DFT results

r2SCAN gives monoclinic NOSe2Y3 (C2/m) (at 300 K) a phonon frequency below which 50% of the heat is carried for a grain size of 100 nm of 87 1/cm and a phonon frequency below which 90% of the heat is carried for a grain size of 100 nm of 190 1/cm. r2SCAN+U predicts that hexagonal As3LaMn3Na3O15 (P6_3/m) has an ab-plane effective electron mass of 5.8 m_0 and an electron effective mass along c of 1.9 m_0. r2SCAN+DMFT at 600 K with a fixed double counting predicts that LaFe5P3 (P4mm) has a smaller of the magnetic-ion shares of the valence and conduction band edge states in DMFT, taken as 0 when no gap exists or a wide band sets it of 0.00 %. HSE06 predicts that Te on As's site next to a vacancy of Al in zinc-blende AlAs (F-43m) has a (+1/0) thermodynamic transition level above the valence band edge of 0.31 eV, a (+1/0) thermodynamic transition level below the conduction band edge of 1.78 eV, a (0/−1) thermodynamic transition level above the valence band edge of 0.74 eV, a (0/−1) thermodynamic transition level below the conduction band edge of 1.35 eV, a (−1/−2) thermodynamic transition level above the valence band edge of 1.07 eV and a (−1/−2) thermodynamic transition level below the conduction band edge of 1.02 eV. r2SCAN+U predicts that SrV7O12 (C2/m) has a mass per unit volume of 5.06 g/cm³. r2SCAN predicts that tetragonal PZr3 (I-4) has a formation enthalpy of -0.92 eV atom⁻¹. HSE06+SOC gives holes in cubic trisodium bismuthide a (PF/τ)_max (600 K, abs(S) ≥ 100 μV/K) of 21 ×10¹⁰ W/(m K² s). r2SCAN gives Cu2Ga3 (P-3m1) an a-axis length of 4.156 angstrom, a unit cell dimension c of 4.993 angstrom, a mass per unit volume of 7.474 g/cm³, a ⟨d_NN⟩ of 2.465 angstrom, a min. Cu–1NN distance of 2.455 angstrom and a first-shell Cu bond distance (max.) of 2.805 angstrom. r2SCAN gives tetragonal RuV2 (I4/mmm) a modulus of rigidity of 113 GPa, a modulus of elasticity in tension of 296 GPa, a Poisson ratio of 0.30, a mass per unit volume of 8.52 g/cm³, an inverse volume compressibility of 253 GPa and an A_U of 0.18. r2SCAN gives monoclinic HoO4PrRb2 (P2/m) an energy separation between the two highest valence bands of 0.00 eV. r2SCAN predicts that orthorhombic Ag2La5Ru (Pbam) has a spectral extent of optical hyperbolicity of 0.00 eV and a mean imaginary part of the interband dielectric function from 800 to 2500 nm of 43. r2SCAN+rVV10 predicts that orthorhombic Cs2Se3Zr (Cmcm) has a modulus of rigidity of 10 GPa and a modulus of elasticity in tension of 25 GPa. r2SCAN+U shifted to the HSE06 gap gives monoclinic KO11V6 (P2_1) a n (λ = 589 nm, E at 17° to a) of 3.06, an index of refraction along b at a wavelength of 589 nm of 2.78 and a n(589 nm) at 46° from c of 3.20. r2SCAN+rVV10 gives orthorhombic KCaAsO4·8H2O (Amm2) a K 3p electron count per atom (filled states) of 6.0, a normalized first moment of the occupied K 3p projected density of states about the VBM of -10.05 eV, a H 1s electron count per atom (filled states) of 0.4, a normalized first moment of the occupied H 1s projected density of states about the VBM of -6.21 eV, an As 4s electron count per atom (filled states) of 0.5 and a normalized first moment of the occupied As 4s projected density of states about the VBM of -7.61 eV. r2SCAN+rVV10 gives amorphous InGaOx (In:Ga = 55:45) (remark: a learned potential made the glass) a clamped-ion relative permittivity of 4.16 and an ε(0) of 15.2. LDA predicts that the (10-10) face of rhombohedral BaGa2Ir (R-3m) (12.3 Å film) (remark: doubtful: it includes the strain energy of another functional's geometry) has an E_surf of 1.36 J/m2. r2SCAN predicts that the (001) surface of YPdGa2Al4 (P4/mmm) (ending in half a plane of Y over Ga) has a Δz of surface Y (positive away from the slab center) of -0.53 angstrom. r2SCAN+rVV10 predicts that Na2ZnBr4 (Pnma) has a C11 of 23.3 GPa, a C12 of 13.3 GPa, a C13 of 13.7 GPa, a C22 of 23.6 GPa, a C23 of 14.2 GPa and a C33 of 38.1 GPa. CHGNet 0.3.0+D3(BJ) (machine-learned potential) predicts that trigonal CdMgS2 (P3m1) (-1% uniaxial strain along [1-100]) has a wavenumber of the lowest-lying optical phonon at the Brillouin zone centre (negative if imaginary) of 31.30 1/cm. r2SCAN+D3(BJ) predicts that trigonal S5SeSn2Zr (P3m1) has an average volume per atom of 23.4 Å^3/atom. r2SCAN predicts that BaScO3 (Pm-3m) has an average volume per atom of 14.6 Å^3/atom. r2SCAN+rVV10 gives amorphous N55Si40H5 at 2.577 g/cm³ (remark: a learned potential made the glass; the glass is under strong stress) a harmonic specific heat at 500 K of 1.01 J g⁻¹ K⁻¹ and a harmonic specific heat at 600 K of 1.08 J g⁻¹ K⁻¹. an optimally tuned hybrid (PBE-based, with a spin-orbit correction) gives tetragonal BaN2Zr (P4/nmm) a min. direct gap minus E_g (optimally tuned hybrid DFT) of 0.00 eV. r2SCAN+rVV10 gives monoclinic Br7TcTl3 (Cm) a m*_DOS (electrons) of 7.0 m_0, a conduction band effective density of states N_c at 300 K of 4.6e+20 per cm³, a ΔE to next CB (same spin) of 0.00 eV, a valence-band hole effective mass of 3.0 m_0, a m_h* (DOS) of 4.5 m_0 and a N_V (300 K) of 2.4e+20 per cm³.